* MgZn5S5Se [P3m1]: DFT-PBEsol theoretical Eg 1.57 eV
* ordered K2PtTe1.5Se0.5 [Cm], (100) in-plane biaxial strain of -0.8%: DFT-HSE06 theoretical Eg 1.68 eV
* apatite-type Ba5Mn3O12F: DFT-HSE06 theoretical Eg 3.63 eV
* BaMg4AgIn2 [R-3m]: DFT-r2SCAN theoretical Eg 0.00 eV
* Pb3CdS2Se2 [R-3m]: DFT-r2SCAN theoretical Eg 0.84 eV
* BiPS4 [Ibca]: AM05 theoretical Eg 1.40 eV
* PbGe2Si5 [Pmm2], +2.4% uniaxial strain along [001]: MS2 (remark: doubtful: so small a gap may close between the k-points) theoretical Eg 0.07 eV
* ordered Cd0.5Zn0.5O [I-42d]: DFT-HSE06 theoretical Eg 1.45 eV
* ordered Cd0.8Zn0.2Se [I-4], (001) in-plane biaxial strain of -3.6%, no out-of-plane cell relaxation: SCAN0 theoretical Eg 2.59 eV
* C18H12ClN3O3 [P-1], at 2 gigapascals: HSE06+D3(BJ) (remark: doubtful: the cell isn't fully relaxed) theoretical Eg 3.01 eV
* Mg3Al2S6 [R3]: DFT-HSE06 theoretical Eg 4.12 eV
* FeSb4O12 [P1]: DFT-HSE06 theoretical Eg 2.14 eV